Q: What does MACE-MPA-0 (machine-learned potential) give for GeNi2Pt2Si3 [No. 6]?
A: The cell volume is 112.6 Å³ and the number of formula units Z is 1.

Q: What does r2SCAN give for Cr2Ga3V3 [No. 44]?
A: The unit cell volume is 226.2 Å³, the number of formula units Z is 2 and the volume per atom is 14.14 Å³.

Q: What does PET-OMat-S (machine-learned potential) give for Al2Co3GaIn [No. 12]?
A: The cell volume V (Z = 2) is 199.4 Å³.

Task: estimate the rev-vdW-DF2 result for TaSi2 (tantalum disilicide) [No. 63].
Answer: cell volume 181.6 Å³, number of atoms in the cell 12 and volume per atom 15.13 Å³

Q: What does r²SCAN+D4 give for beta-zirconium nitride chloride?
A: The conventional cell volume (hexagonal axes, 18 atoms) is 315.2 Å³.

Task: estimate the r2SCAN result for Sc8InS4 [I4/m].
Answer: cell volume (26 atoms) 537.7 Å³

Task: estimate the OFR2 result for AlCuPt2 [No. 139].
Answer: volume of the conventional unit cell 109.1 Å³ and number of formula units Z 2

Q: What does LDA give for AlAs4GaN3P3 [No. 156]?
A: The unit cell volume (24 atoms) is 434.2 Å³.

Task: estimate the SevenNet-l3i5 (machine-learned potential) result for CoCu2Ni [No. 187].
Answer: unit cell volume 91.07 Å³ and number of formula units Z 2

Task: estimate the r2SCAN result for HfK2Sb2 [No. 72].
Answer: cell volume 799.4 Å³ and number of atoms in the cell 20

Task: estimate the PBEsol result for O2Sc2Se [No. 139].
Answer: unit-cell volume 144.7 Å³ and number of atoms in the cell 10

Q: What does r2SCAN give for Mn3NiSi [No. 198]?
A: The cell volume V (20 atoms) is 253.2 Å³.